First-principles data

Task: estimate the r2SCAN result for Mg₃ZnTe₄ [P-43m, No. 215].
Answer: unit-cell volume 259.4 Å³ and number of formula units Z 1

Task: estimate the PBEsol result for Bi3As5Te6 [Pm].
Answer: unit-cell volume (Z = 1) 395.2 Å³

Q: What does r2SCAN give for TaN [P-62m, No. 189]?
A: The unit-cell volume (Z = 3) is 68.16 Å³.

Task: estimate the OFR2 result for SrCuGa3 [I4mm].
Answer: unit-cell volume 191.0 Å³ and number of formula units Z 2

Q: What does SevenNet-0 (machine-learned potential) give for UAu₂Al₂ [Cmme, No. 67] (remark: not the ground state)?
A: The unit-cell volume is 399.0 Å³ and the number of atoms in the cell is 20.

Q: What does r2SCAN give for Cu4TeSeS2 [I-4]?
A: The unit-cell volume is 314.2 Å³, the number of atoms in the cell is 16 and the volume per atom is 19.64 Å³.

Q: What does r2SCAN+U give for Mg4VO5 [R-3m]?
A: The unit-cell volume (hexagonal axes) is 283.2 Å³ and the number of formula units Z is 3.

Task: estimate the MACE-MPA-0 (machine-learned potential) result for TiCo₂Pt [Cmmm, No. 65].
Answer: unit-cell volume 104.0 Å³ and number of atoms in the cell 8

Task: estimate the EAM (force field) result for CoPt₂Ni₉ [P4/mmm, No. 123].
Answer: unit-cell volume 135.2 Å³ and number of formula units Z 1

Task: estimate the rev-vdW-DF2 result for LaSiTe₃ [P-31m, No. 162].
Answer: unit-cell volume (10 atoms) 359.9 Å³

Q: What does GFN1-xTB (tight binding) give for Ga₃AlP₄ [R3m, No. 160]?
A: The unit-cell volume (hexagonal axes) is 532.9 Å³ and the number of formula units Z is 3.

Q: What does PBE give for Cu₂InAlO₄ [C2/m, No. 12]?
A: The unit-cell volume is 196.0 Å³ and the number of formula units Z is 2.

Task: estimate the PET-OMat-S (machine-learned potential) result for PbAl₇ [P4/mmm, No. 123].
Answer: unit-cell volume 151.0 Å³ and number of atoms in the cell 8

Task: estimate the HSE06+D3 result for arsenolite (As4O6) [Fd-3m].
Answer: unit-cell volume (80 atoms) 1295 Å³

Q: What does RPBE give for MgGeN₂ [P2₁/c, No. 14]?
A: The unit-cell volume is 210.6 Å³ and the number of atoms in the cell is 16.

Q: What does r2SCAN+rVV10 give for CaB₂C₆ [Fmm2, No. 42]?
A: The unit-cell volume (Z = 4) is 406.8 Å³.